[r²SCAN] cubic potassium bismuthide [Fm-3m, no. 225]: unit-cell volume (16 atoms) = 636.5 Å³
[HSE06] LiLa2FeO6 [R-3, no. 148] (remark: not the ground state): unit-cell volume (hexagonal axes) = 335.5 Å³, number of atoms in the cell = 30
[r²SCAN] In3Ga2P3As2 [Imm2, no. 44]: unit-cell volume = 489.9 Å³, number of formula units Z = 2, volume per atom = 24.50 Å³
[MACE-MPA-0 (machine-learned potential)] ZnCd3S4 [I-42m, no. 121]: unit-cell volume = 393.5 Å³, number of atoms in the cell = 16
[GGA-PBEsol] Mg4ZnO5 [I4/mmm]: unit-cell volume = 188.4 Å³, number of formula units Z = 2
[r2SCAN+rVV10] indium [P4/mmm, no. 123]: unit-cell volume (54 atoms) = 1481 Å³
[optB86b-vdW] Bi2SnO4 [I4/mmm, no. 139]: unit-cell volume = 253.0 Å³, number of formula units Z = 2, volume per atom = 18.07 Å³
[PET-OMAD-S (machine-learned potential)] PdCuAgAu5 [C2/c, no. 15]: unit-cell volume = 509.3 Å³, number of formula units Z = 4
[WC] tellurium trioxide [P6322, no. 182]: unit-cell volume (8 atoms) = 87.63 Å³
[GGA-PBE] PdNi [R-3m]: unit-cell volume (hexagonal axes) = 80.07 Å³, number of atoms in the cell = 6
[GGA-PBEsol] TaMoAs2 [Imm2, no. 44]: unit-cell volume = 131.3 Å³, number of formula units Z = 2
[GGA-PBEsol] CoAl2Mo8S20 [P-3m1, no. 164]: unit-cell volume = 548.1 Å³, number of atoms in the cell = 31
[r²SCAN] Li2Ti2O3 [R-3m, no. 166]: unit-cell volume (hexagonal axes) = 182.7 Å³, number of formula units Z = 3
[B3LYP] barium manganese fluoride [Cmc21, no. 36]: unit-cell volume = 398.6 Å³, number of formula units Z = 4
[r2SCAN+rVV10] Ba5In4Bi5 [P4nc, no. 104]: unit-cell volume (28 atoms) = 1018 Å³
[GGA-PBEsol] LaTlInBiSe4 [P2/m]: unit-cell volume (8 atoms) = 237.0 Å³
[GGA-PBEsol] Fe2In3 [P-3m1, no. 164]: unit-cell volume = 91.05 Å³, number of atoms in the cell = 5
[vdW-DF2] VNO5 [P4/nmm, no. 129]: unit-cell volume (Z = 2) = 156.9 Å³, volume per atom = 11.21 Å³
[PET-OMat-S (machine-learned potential)] Fe3NiB4 [Pm]: unit-cell volume (8 atoms) = 63.47 Å³
[r²SCAN] Co47Ga16Sb [Fmm2, no. 42]: unit-cell volume = 2975 Å³, number of formula units Z = 4, volume per atom = 11.62 Å³
[r2SCAN+rVV10] Ca5Sn2Bi [I4/mcm, no. 140]: unit-cell volume (Z = 4) = 1003 Å³, volume per atom = 31.33 Å³
[r2SCAN+rVV10] TlSbO2 [C2/c, no. 15]: unit-cell volume = 318.2 Å³, number of atoms in the cell = 16, volume per atom = 19.89 Å³
[r²SCAN] PtSi2 [Pnnm, no. 58]: unit-cell volume (6 atoms) = 95.89 Å³
[LAK] Mg6IrPd2 [P-3m1, no. 164]: unit-cell volume = 157.8 Å³, number of atoms in the cell = 9
[r2SCAN+rVV10] Ca4La2Sb3O2 [I4/mmm, no. 139]: unit-cell volume (22 atoms) = 568.0 Å³, volume per atom = 25.82 Å³
[r²SCAN] TaSi [Fm-3m, no. 225]: unit-cell volume (Z = 4) = 134.8 Å³, volume per atom = 16.85 Å³
[MACE-MPA-0 (machine-learned potential)] ErRuNiSi2 [I-4m2, no. 119]: unit-cell volume (Z = 2) = 157.3 Å³
[PBE+D3(BJ)] 6R-lead(II) iodide [R-3m, no. 166]: unit-cell volume (hexagonal axes, Z = 3) = 379.8 Å³
[LDA] MgCuNiAl [F-43m]: unit-cell volume = 203.0 Å³, number of formula units Z = 4, volume per atom = 12.69 Å³
[GGA-PBEsol] W4Ru3Ni [Fmmm, no. 69]: unit-cell volume (32 atoms) = 453.4 Å³
[r²SCAN] Ta3Te [P21/m, no. 11]: unit-cell volume (16 atoms) = 365.0 Å³
[r²SCAN] Ni3Sb [I4/mmm, no. 139]: unit-cell volume (16 atoms) = 201.4 Å³